Within r2SCAN meta-GGA, CeCu2In (space group Fm-3m) is found to have an average on-site IFC (Ce) of 136 N/m, an average on-site IFC (Cu) of 39 N/m and an average on-site IFC (In) of 81 N/m.

Within r2SCAN meta-GGA, Li3OCl (space group Pm-3m) is found to have a heat of formation of -2.0 eV/atom.

BaVO2(AsO4) (space group P21/c) was studied in r2SCAN meta-GGA, where its highest lattice vibrational frequency equals 1000 cm^-1, its frequency of the highest longitudinal optical (LO) mode at the Γ point equals 993 cm^-1, its mean vibrational frequency equals 387 cm^-1, its Debye temperature from the mean lattice vibrational frequency equals 742 K, its largest gap in the vibrational density of states (VDOS) equals 189 cm^-1 and its vibrational zero-point energy equals 72.0 meV per atom.

an orthorhombic perovskite SrHfO3(100) slab (space group Pnma) was studied in r2SCAN meta-GGA, where its surface formation energy equals 1.4 J/m^2.

a SrSnO3/K0.5Na0.5NbO3 heterostructure grown on Ba0.5Pb0.5Hf0.25Ti0.75O3(001) was studied in a dielectric-dependent hybrid + SOC, where its ΔEv (SrSnO3 relative to K0.5Na0.5NbO3) equals -0.729 eV, its theoretical band gap of SrSnO3 equals 4.445 eV and its theoretical band gap of K0.5Na0.5NbO3 equals 2.926 eV.

cubic RuAl(110)/tetragonal PbTiO3(100) was studied in r²SCAN+rVV10 with HSE06 band edges (remark: this method failed a lab check: a barrier's change between two metals on one substrate), where its Schottky barrier height for electrons equals 0.88 eV and its Schottky barrier height for holes equals 1.97 eV.

Within r2SCAN meta-GGA, BeSiAsP (space group I212121) is found to have a highest lattice vibrational frequency of 584 cm^-1, a frequency of the highest longitudinal optical (LO) mode at the Γ point of 580 cm^-1, a mean vibrational frequency of 341 cm^-1, a Debye temperature from the mean lattice vibrational frequency of 654 K, a largest gap in the vibrational density of states (VDOS) of 74 cm^-1 and a vibrational zero-point energy of 63.4 meV per atom.

Cu2CdSiSe2S2 (space group C2) was studied in r2SCAN meta-GGA, where its highest linear electro-optical (Pockels) coefficient equals 2.42 pm/V, its maximum n³r equals 51.3 pm/V and its maximum n³r/ε with ε along the applied field equals 4.88 pm/V.